According to r2SCAN+rVV10 with HSE06 band edges, NaCl-type ThP(100)/hexagonal Li3As(10-11) (remark: this method failed a lab check: a barrier's change between two metals on one substrate) has an electron barrier of -0.15 eV and a hole barrier of 1.23 eV.
According to r2SCAN, CaAlGeF (P4/nmm) (at 600 K) has a frequency below which heat is carried (50%) of 84 cm-1 and a frequency below which heat is carried (90%) of 272 cm-1.
According to r2SCAN, Zn4AuPd3Sr2 (P-4m2, no. 115) has a unscreened plasma energy of free electrons of 4.40 eV, a least unscreened plasma energy over polarisations of 2.84 eV, a lowest plasmon of 10.25 eV, a plasmonic quality −ε1/ε2 at 633 nm of 1.0, a sunlight absorbed by an opaque piece of 29 % and a daylight through a 10 nm film of 37 %.
According to r2SCAN shifted to the HSE06 gap, ReSnF6 (Fm-3m, no. 225) has a refractive index at long wavelengths of 1.58, an electronic permittivity of 2.48, a refractive index at 589 nm of 1.60, a Abbe number of 32, an onset of direct absorption at 1 per μm of 4.22 eV and a calculated onset above band gap of 0.09 eV.
According to r2SCAN + spin-orbit coupling, holes in ZnCa3ON2 (P4/mmm, no. 123) (remark: The undoped crystal's own electrons and holes change the coefficient by 10 μV/K or more up to 10¹⁹ per cm³ at 900 K, and the second set's often at heavier doping and lower temperature too. Those values hang on the gap, and on giving electrons and holes the same relaxation time. r2SCAN usually makes a gap too narrow. HSE06 gives these bands a gap of 1.47 eV) has a Seebeck coefficient at 900 K (doping 1e+18 per cm³) of 165 μV/K, a Seebeck coefficient at 900 K (doping 1e+19 per cm³) of 465 μV/K, a Seebeck coefficient at 900 K (doping 1e+20 per cm³) of 304 μV/K and a Seebeck coefficient at 900 K (doping 1e+21 per cm³) of 119 μV/K.
At the r2SCAN level, CdCu2SiTeS3 (Cm, no. 8) shows a band gap's slope at 300 K (by vibrations at a fixed lattice) of -0.30 meV/K, a band gap's zero point shift (by vibrations at a fixed lattice) of -65 meV and a band gap's shift at 300 K (by vibrations at a fixed lattice) of -129 meV.
According to r2SCAN+rVV10, FeNiTe2 (P-4m2, no. 115) has a nearest neighbours (Fe–Te) of 2.55 Å and a nearest neighbours (Ni–Te) of 2.55 Å.
At the HSE06 level, TlAcF4 (I41/amd) shows a calculated band gap of 5.8 eV.
According to r2SCAN, Sr3CaZn2 (P4/mmm) has a nearest neighbours (Sr–Zn) of 3.33 Å and a nearest neighbours (Ca–Ca) of 3.94 Å.
According to r2SCAN with HSE06's shift, IZO glass (Zn:In = 55:45) (remark: a learned potential made the glass) has a refractive index at 633 nm of 2.150.
According to r2SCAN + spin-orbit coupling, Pd5Ni4 (I4/mmm, no. 139) has a spin magnetisation of 0.50 T.
According to r2SCAN with HSE06 band edges, an Y-on-Al antisite defect (Y_{Al}) in YAM (Y4Al2O9) (P2_1/c, no. 14) (reduced coordinates (0.35, 0.68, 0.89), position 4e) has a unpaired electrons (charge +2) of 0.00, a unpaired electrons (charge +1) of 1, a unpaired electrons (charge 0) of 0.00, a unpaired electrons (charge -1) of 1 and a unpaired electrons (charge -2) of 0.00.